First-principles data

| Compound | Space group | Functional | Result |
|---|---|---|---|
| Cs3F6La | Ia-3, cubic | r2SCAN+rVV10 | calculated band gap 5.91 eV |
| Ca2Fe12As7 | Pm | DFT (r2SCAN) | volume per atom 14.9 A^3/atom |